DFT results

hexagonal Sc2Se [P63mc] by r2SCAN -> N(E) within ~0.2 eV of E_F 1.069 states/eV per atom